Computed values

* potassium calcium fluoride fluoroperovskite [#221]: r2SCAN unit cell volume 86.10 Å³, number of formula units Z 1
* C2N2Te [Cmce]: PET-OMAD-S+D3(BJ) (machine-learned potential) unit cell volume 818.5 Å³, number of formula units Z 8
* NbTiBiO₆ [#1]: HSE06 unit cell volume (Z = 2) 241.2 Å³
* RuCoCaGe₂ [#5]: SevenNet-0 (machine-learned potential) unit cell volume 527.9 Å³, number of formula units Z 6, volume per atom 17.60 Å³
* Al4SbP3 [P-43m]: PET-MAD-S 1.6 (machine-learned potential) unit cell volume 180.7 Å³, number of atoms in the cell 8, volume per atom 22.59 Å³
* Cd₁₀GdNaO₈S₄ [#1]: r2SCAN unit cell volume (Z = 1) 456.5 Å³, volume per atom 19.02 Å³
* Pt₁₅RuSi₈ [#216]: PBEsol unit cell volume 1452 Å³, number of atoms in the cell 96
* NaCs₂Sb [#194]: r2SCAN unit cell volume 367.7 Å³, number of atoms in the cell 8, volume per atom 45.96 Å³
* YCa₂P [#71]: r2SCAN unit cell volume (8 atoms) 271.0 Å³
* Pt₃Ba₄O₉ [#1]: r2SCAN unit cell volume 764.6 Å³, number of atoms in the cell 48
* Sn₃BaS₄ [#6]: r2SCAN+rVV10 unit cell volume 211.0 Å³, number of formula units Z 1
* Hf4AsC2S [P-6m2]: BEEF-vdW unit cell volume (8 atoms) 123.6 Å³
* Zn₄HgCdO₆ [#156]: PET-OMAD-S+D3(BJ) (machine-learned potential) unit cell volume 155.6 Å³, number of formula units Z 1
* Cu₂EuSrAs₂ [#164]: PET-OMat-S (machine-learned potential) unit cell volume 132.0 Å³, number of atoms in the cell 6
* delafossite copper indium oxide [#166]: PBE+D4 unit cell volume (hexagonal axes, 12 atoms) 169.1 Å³, volume per atom 14.09 Å³
* SnGe6C [Cm]: r2SCAN unit cell volume (16 atoms) 335.3 Å³
* MnMg₃O₄ [#221]: rigid-ion Morse (force field) unit cell volume 79.05 Å³, number of formula units Z 1, volume per atom 9.882 Å³
* SnNa₂MgSe₄ [#82]: HSE06 unit cell volume 479.4 Å³, number of atoms in the cell 16
* Ba₅B₃O₉Cl [#20]: r2SCAN unit cell volume (72 atoms) 1238 Å³
* PbSn4Se5 [I4/mmm]: r2SCAN unit cell volume (Z = 2) 553.8 Å³
* ordered GeS₀.₂₅Se₁.₇₅ [#5]: r2SCAN unit cell volume (24 atoms) 665.3 Å³
* Al₃AgCa₃ [#12]: r2SCAN unit cell volume 724.6 Å³, number of formula units Z 4
* Sn2CdO2I2 [C2/m]: r2SCAN+rVV10 unit cell volume (Z = 2) 348.0 Å³, volume per atom 24.86 Å³
* RbKBr₂F₂ [#107]: r2SCAN unit cell volume 304.3 Å³, number of formula units Z 2
* magnesium sulfide [#216]: SCAN unit cell volume (Z = 4) 180.7 Å³
* La₂STeH₂ [#164]: MS1 unit cell volume (6 atoms) 122.5 Å³
* calcium cyanamide [#166]: r2SCANh unit cell volume (hexagonal axes, Z = 3) 173.5 Å³
* GaIn₂Cu₃Te₆ [#8]: PBEsol unit cell volume (Z = 2) 685.6 Å³
* InAlPAs [Cm]: LDA unit cell volume 375.7 Å³, number of atoms in the cell 16
* TiGeO₂ [#51]: r2SCAN+U unit cell volume 337.2 Å³, number of formula units Z 6
* MgV2B6 [P6/mmm]: GAM unit cell volume 69.26 Å³, number of atoms in the cell 9
* VTiZrN₃ [#156]: SevenNet-0 (machine-learned potential) unit cell volume 61.39 Å³, number of formula units Z 1